DFT results

tetragonal ordered YCu₂Sn₀.₅Ge₁.₅ (P4̄m2)
functional: r2SCAN
E_hull: 48 meV/atom
atomisation energy per atom: 4.34 eV per atom
density of states at the Fermi energy: 0.33 per eV per atom
band-structure Sommerfeld coefficient γ_band: 3.95 mJ/(mol K²)
mass density: 7.24 g/cc
formation enthalpy with spin-orbit coupling: -0.469 eV per atom

tetragonal intermetallic Ca₂AuIn₇ (P4̄m2)
functional: r2SCAN
E_hull: 93 meV/atom
atomisation energy per atom: 2.79 eV per atom
density of states at the Fermi energy: 0.20 per eV per atom
band-structure Sommerfeld coefficient γ_band: 4.8 mJ/(mol K²)
mass density: 6.72 g/cc
formation enthalpy with spin-orbit coupling: -0.362 eV per atom

Ti2Bi (I4/mmm)
functional: r2SCAN
E_hull: 61 meV/atom
atomisation energy per atom: 4.07 eV per atom
density of states at the Fermi energy: 0.60 per eV per atom
band-structure Sommerfeld coefficient γ_band: 4.23 mJ/(mol K²)
mass density: 8.71 g/cc
formation enthalpy with spin-orbit coupling: -0.152 eV per atom

orthorhombic CaCoGe₂ (calcium cobalt germanide) (Cmcm)
functional: r2SCAN
E_hull: 73 meV/atom
atomisation energy per atom: 4.03 eV per atom
density of states at the Fermi energy: 0.49 per eV per atom
band-structure Sommerfeld coefficient γ_band: 4.60 mJ/(mol K²)
mass density: 5.78 g/cc

YNiPtGa (P63mc)
functional: r2SCAN
E_hull: 75 meV/atom
atomisation energy per atom: 5.17 eV per atom
density of states at the Fermi energy: 0.58 per eV per atom
band-structure Sommerfeld coefficient γ_band: 5.48 mJ/(mol K²)
mass density: 9.75 g/cc
formation enthalpy with spin-orbit coupling: -0.833 eV per atom

Cu2MnAlSe4 (I-42m)
functional: r2SCAN
E_hull: 8 meV/atom
atomisation energy per atom: 3.75 eV per atom
density of states at the Fermi energy: 0.41 per eV per atom
band-structure Sommerfeld coefficient γ_band: 7.76 mJ/(mol K²)
mass density: 4.94 g/cc

tetragonal intermetallic ScZrRh₂ (P4/mmm)
functional: r2SCAN
E_hull: 36 meV/atom
atomisation energy per atom: 6.09 eV per atom
density of states at the Fermi energy: 0.72 per eV per atom
band-structure Sommerfeld coefficient γ_band: 6.76 mJ/(mol K²)
mass density: 8.27 g/cc

HfGa2Al3 (P-4m2)
functional: r2SCAN
E_hull: 76 meV/atom
atomisation energy per atom: 4.03 eV per atom
density of states at the Fermi energy: 0.30 per eV per atom
band-structure Sommerfeld coefficient γ_band: 4.26 mJ/(mol K²)
mass density: 6.20 g/cc
formation enthalpy with spin-orbit coupling: -0.224 eV per atom